Calculated properties

AuGe2Rh in Pmn2_1, #31 was studied in DFT-PBE, where its unit cell volume (Z = 2) equals 136.5 Å³. CdO6PaTa in P-31c, #163 was studied in DFT-r2SCAN, where its volume of the conventional unit cell (18 atoms) equals 250.0 Å³ and its volume per atom equals 13.89 Å³. Cs2ZnTeS in P21/m was studied in r²SCAN+rVV10, where its unit cell volume (10 atoms) equals 394.6 Å³. Within PBE0, m-gallium telluride is found to have a unit cell volume (24 atoms) of 799.4 Å³ and a volume per atom of 33.31 Å³. wurtzite MgO in P63mc was studied in DFT-PBE, where its unit-cell volume equals 48.79 Å³ and its number of formula units Z equals 2. yttrium niobate (YNbO4) in P-4m2, #115 was studied in SevenNet-l3i5 (machine-learned potential), where its unit cell volume equals 70.67 Å³, its number of atoms in the cell equals 6 and its volume per atom equals 11.78 Å³. Within DFT-PBEsol, GeInSbTe3 in P3m1, #156 is found to have a volume of the conventional unit cell of 174.5 Å³ and a number of atoms in the cell of 6. Within DFT-PBEsol, Al4CoIr2Ni in P4mm, #99 is found to have a unit-cell volume (8 atoms) of 99.82 Å³. Cu5O4F in Cmmm was studied in DFT-r2SCAN, where its volume of the unit cell (40 atoms) equals 470.8 Å³. Within r²SCAN+rVV10, lutetium metaphosphate (LuP3O9) in Cc, #9 is found to have a unit cell volume of 723.3 Å³, a number of formula units Z of 4 and a volume per atom of 13.91 Å³. Within PET-OMat-S (machine-learned potential), CaCl6Sn in R-3, #148 is found to have a unit cell volume (hexagonal axes) of 671.3 Å³, a number of formula units Z of 3 and a volume per atom of 27.97 Å³. HfS6Sn2 in R-3, #148 was studied in HSE06+D3, where its unit cell volume (hexagonal axes, Z = 3) equals 633.6 Å³.